When Y2Tl2N in P-3m1 is calculated with r²SCAN+rVV10, the largest principal value of the plasma frequency tensor is 4.75 eV and the difference between the maximum and minimum plasma frequencies is 2.43 eV.

When Ti2CSb2 in R-3m is calculated with r²SCAN+rVV10, the largest principal value of the plasma frequency tensor is 5.84 eV and the mean in-plane plasma energy ħω_p is 5.84 eV.